{"formula": "Ge2BiNbO6", "sg": "P1", "xc": "rev-vdW-DF2", "unit cell volume (Z = 1) [Å³]": 162.1}
{"formula": "Zr4PtZn", "sg": "C2/m", "xc": "PBEsol", "unit cell volume (Z = 2) [Å³]": 234.1}
{"formula": "C (carbon)", "sg": "Fd-3m", "xc": "PET-OMAD-S (machine-learned potential)", "volume of the conventional unit cell (8 atoms) [Å³]": 44.91}
{"formula": "BaSrGe", "sg": "Pnma", "xc": "r²SCAN", "unit cell volume (12 atoms) [Å³]": 437.6}
{"formula": "YIn2AlN4", "sg": "P4/mmm", "xc": "PBEsol", "unit cell volume [Å³]": 98.07, "number of formula units Z": 1, "volume per atom [Å³]": 12.26}
{"formula": "beta-trisilicon tetranitride", "sg": "P6_3/m", "xc": "PBEsol", "volume of the unit cell [Å³]": 147.5, "number of formula units Z": 2}
{"formula": "Pb3Mg2S4Se", "sg": "R3m", "xc": "MACE-MPA-0 (machine-learned potential)", "conventional cell volume (hexagonal axes, Z = 3) [Å³]": 718.8}
{"formula": "Sr4IrCl3", "sg": "P2/c", "xc": "r2SCAN+rVV10", "unit cell volume (16 atoms) [Å³]": 482.1, "volume per atom [Å³]": 30.13}
{"formula": "Y3SnGe3", "sg": "Cmcm", "xc": "PET-MAD-S 1.6 (machine-learned potential)", "volume of the conventional unit cell (28 atoms) [Å³]": 652.0}
{"formula": "In3N2As", "sg": "I4/mmm", "xc": "PET-OMat-S (machine-learned potential)", "unit cell volume [Å³]": 204.5, "number of formula units Z": 2, "volume per atom [Å³]": 17.04}
{"formula": "Rh3Tl4", "sg": "R-3m", "xc": "r²SCAN", "conventional cell volume (hexagonal axes, Z = 3) [Å³]": 418.7, "volume per atom [Å³]": 19.94}
{"formula": "C8H20CdI4N2", "sg": "P2/c", "xc": "r2SCAN+rVV10", "cell volume V (Z = 2) [Å³]": 888.3, "volume per atom [Å³]": 12.69}
{"formula": "PbBiO2Cl", "sg": "Cmcm", "xc": "PBEsol", "unit cell volume (20 atoms) [Å³]": 382.7}
{"formula": "MgSc2C2", "sg": "P-3m1", "xc": "PBEsol", "cell volume (5 atoms) [Å³]": 65.57, "volume per atom [Å³]": 13.11}
{"formula": "NaCa3Ag2O6", "sg": "Cm", "xc": "r2SCAN+rVV10", "unit cell volume (24 atoms) [Å³]": 318.2}
{"formula": "Ru3Ni", "sg": "Pmm2", "xc": "MACE-MPA-0 (machine-learned potential)", "cell volume [Å³]": 52.77, "number of atoms in the cell": 4}
{"formula": "Al2PAs", "sg": "Pmn2_1", "xc": "PBE", "unit-cell volume [Å³]": 177.7, "number of formula units Z": 2}
{"formula": "Cd5HgSe6", "sg": "P-3m1", "xc": "LDA", "cell volume (Z = 1) [Å³]": 263.9, "volume per atom [Å³]": 21.99}
{"formula": "ZrNiGa", "sg": "P-62m", "xc": "r²SCAN", "conventional cell volume (Z = 3) [Å³]": 139.9, "volume per atom [Å³]": 15.55}
{"formula": "GaTe", "sg": "R-3m", "xc": "r2SCAN+rVV10", "volume of the unit cell (hexagonal axes) [Å³]": 364.8, "number of formula units Z": 6}
{"formula": "SnS", "sg": "P4/nmm", "xc": "r2SCAN+rVV10", "volume of the conventional unit cell [Å³]": 101.3, "number of atoms in the cell": 4}
{"formula": "ZrTe2 (zirconium(IV) telluride)", "sg": "Fd-3m", "xc": "PBEsol", "unit-cell volume (48 atoms) [Å³]": 1429, "volume per atom [Å³]": 29.78}
{"formula": "chalcopyrite zinc germanium diarsenide", "xc": "HSE06", "unit cell volume (16 atoms) [Å³]": 364.5}
{"formula": "ScCo2Sn", "sg": "Fm-3m", "xc": "r²SCAN", "cell volume V [Å³]": 235.8, "number of atoms in the cell": 16}